Computed values

1. BiSnSbO6 in #149, Sn vacancy defect: r2SCAN with HSE06 band edges (remark: further charges may be stable) unpaired electron count at charge +1 1, unpaired electron count at charge -1 1, unpaired electron count at charge -2 0.00, unpaired electron count at charge -4 0.00
2. ZnInGaO4 in R3m, S on O's site, site 3a at 0 0 0.36: r2SCAN with HSE06 band edges (remark: further charges may be stable) unpaired electron count at charge +4 0.00, unpaired electron count at charge +1 1, unpaired electron count at charge 0 0.00
3. BiB3O6 in #29, Be atom occupying a B lattice site, at (0.0, 0.82, 0.08), Wyckoff 4a: r2SCAN with HSE06 band edges (remark: further charges may be stable) unpaired electron count at charge 0 1, unpaired electron count at charge -1 0.00
4. scandium niobium oxide (Sc11Nb3O24) in #1, interstitial Nb: r2SCAN with HSE06 band edges (remark: further charges may be stable) unpaired electron count at charge +5 0.00, unpaired electron count at charge +4 1, unpaired electron count at charge +3 2